Calculated properties

Ag2GeS3 (Cmc21), Ge on the S site, site 4a at 0 0.36 0.83; HSE06 (remark: further charges may be stable); trap level Et − Ev (-1/0) 1.09 eV; trap depth Ec − Et (-1/0) 0.54 eV
2H-MoS2 (P63/mmc), vacancy of S next to a vacancy of S; HSE06; trap level Et − Ev (-1/0) 0.70 eV; trap depth Ec − Et (-1/0) 0.74 eV